Simulation summary

LuPt2Al2 (P4/nmm); LDA; density of states N(E) averaged over approximately E_F ± 0.2 eV 0.474 states/eV per atom
In3Ag2Co2Sb3 (P3m1), -2.4% uniaxial strain along [1-100]; HSEsol+SOC; density of states N(E) averaged over approximately E_F ± 0.2 eV 0.356 states/eV per atom; energy relative to the unstrained structure 2.324 meV atom⁻¹; σ_uniaxial (tensile > 0) -1.551 GPa